Calculated properties

C18H12ClCu2N4O2 in Ama2 by r²SCAN+rVV10 -> EFG V_zz (O) 10.8 ×10²¹ V/m², η_Q(O) 0.58, size of the O NMR quadrupolar coupling C_Q 6.69 MHz, maximum oxygen nuclear quadrupole resonance (NQR) frequency 1.90 MHz, EFG V_zz (Cl) 4.99 ×10²¹ V/m², η_Q(Cl) 0.15
m-zirconium dioxide, Nb_Zr-Sr_Zr complex by HSE06 -> metastable ε(0/-) − E_v 0.94 eV, metastable E_c − ε(0/-) 4.26 eV
substitutional Co on the Ni site at the NiSi(010)/Si(001) interface, 1.69×10¹⁴ per cm² by r2SCAN (remark: an idealized interface; this method failed its lab check) -> n-type Schottky barrier height 0.52 eV, hole barrier height 0.26 eV
Ba₂ZnBi₂ in Ibam, point defect Hᵢ by r²SCAN+rVV10 with HSE06 band edges (remark: further charges may be stable) -> ε(+/-) − E_v 0.03 eV, E_c − ε(+/-) 0.52 eV
MoMnAs in F-43m by HSE06 -> calculated band gap E_g 0.00 eV
K₂PaWO₆ in Fm-3m by r2SCAN -> Drude plasma energy ħΩ_p 1.84 eV, Fermi velocity v_F (rms) 2.00 ×10⁵ m/s, ρ_0 × λ 31.6 ×10⁻¹⁶ Ω m², spin polarization P of the electric current 100 %
ScHf₂Pd₄Ge₄ in Immm by r2SCAN -> lightness (L*) 75, color coordinate a* 2, CIELAB b* (+ yellow, − blue) -3, colour coordinate C* (CIELAB) 3
BaCaMgBi2 in Cmc21 by r²SCAN and r²SCAN+rVV10 -> largest linear electro-optic coefficient 4.35 pm/V, maximum n³r 152 pm/V, largest n³r divided by the dielectric constant along the field 7.90 pm/V
CoAgCu₄ in C2/m, 2 + 2 superlattice by PBEsol -> net spin moment 0.27 μ_B/atom
CdZnTe₂ in Pmm2, +2% biaxial strain in the (001) plane by bond-order (force field) -> volume 31.1 A^3/atom
antimony triselenide in P2₁/m, holes by HSE06 + spin-orbit coupling -> maximum power factor divided by relaxation time at 300 K with a Seebeck coefficient magnitude of at least 100 μV/K 4.4 ×10¹⁰ W/(m K² s), maximum power factor divided by relaxation time at 600 K with a Seebeck coefficient magnitude of at least 100 μV/K 9.4 ×10¹⁰ W/(m K² s)
KNaCmNbO₅ in P4/nmm by r²SCAN shifted to the HSE06 gap -> direct absorption edge (α = 1 μm⁻¹) 5.06 eV, calculated E_onset − E_g 0.87 eV, direct absorption edge (α = 10 μm⁻¹) 5.45 eV, absorption coefficient at 589 nm from direct transitions 0.00 per μm, ideal solar cell efficiency for a 0.5 μm thick absorber with direct absorption only 0.0 %
KTlHfTiTe₄ in P2/m, (001) face by r2SCAN -> work function 1.62 eV
ScY₂AlO₆ in C2/m by PBEsol -> minimum optical phonon frequency ω_min at the Γ point (imaginary modes negative) 34.49 cm⁻¹, mean high-frequency relative permittivity 4.548, polarization-averaged long-wavelength refractive index 2.132
La₃Al in Pm-3m by r2SCAN -> EFG V_zz (La) 16.5 ×10²¹ V/m², η_Q(La) 0.00, size of the La NMR quadrupolar coupling C_Q 82.2 MHz, maximum lanthanum nuclear quadrupole resonance (NQR) frequency 17.6 MHz, EFG V_zz (Al) 0.00 ×10²¹ V/m²
Fm-3m BaO(100) on P4/nmm PrSF(001), fit 2 by r²SCAN+rVV10 -> ideal work of separation (W_sep) 0.358 J m⁻², minimum interfacial distance 3.53 Å, interfacial dipole shift -1.31 eV
Cs(H₃PO₄)(H₂PO₄) in P2₁/c by r2SCAN -> EFG V_zz (Cs) 3.02 ×10²¹ V/m², η_Q(Cs) 0.17, size of the Cs NMR quadrupolar coupling C_Q 0.250 MHz, maximum cesium nuclear quadrupole resonance (NQR) frequency 0.054 MHz
Sc₂S in Pnma by r2SCAN -> N_3d(E_F) of Sc in states/(eV·Sc atom) 0.86, N_3p(E_F) of S in states/(eV·S atom) 0.040
TiRhSi in Pnma, (210) face by RPBE -> CO adsorption energy (RPBE) -1.46 eV
KPuO₃Cl in P2₁/m by r2SCAN -> E_hull 10 meV atom⁻¹, cohesive energy 4.85 eV atom⁻¹, mass density 5.06 g/cc, formation energy with SOC -2.590 eV atom⁻¹
monoclinic zinc diphosphide by r2SCAN -> u_rms(Zn) along a at 298 K 0.090 Å, rms vibrational amplitude of Zn in the b direction at 298 K 0.093 Å, u_rms of Zn along c at 298 K 0.091 Å, u_rms(P) along a at 298 K 0.080 Å, rms vibrational amplitude of P in the b direction at 298 K 0.081 Å, u_rms of P along c at 298 K 0.080 Å
YRu₂Zn₂₀ in Fd-3m, (110) face, terminated by a half-occupied layer of RuZn over 2 Zn by r2SCAN -> out-of-plane displacement of outer ruthenium atoms (positive away from the slab centre) -0.12 Å, out-of-plane displacement of outer zinc atoms (positive away from the slab centre) -0.46 Å
Sr₂Pt₄Si₃ in I-4m2, (100) face, 8.3 Å film by HSEsol (remark: doubtful: it includes the strain energy of another functional's geometry) -> surface energy σ 1.22 J m⁻²
Fe₂Te₃O₁₂ in P2₁/c by HISS (remark: not the ground state) -> net spin moment 0.59 μ_B/atom